First-principles data

BEEF-vdW gives Sc2GaP (space group #63) a unit cell volume (16 atoms) of 313.0 Å³.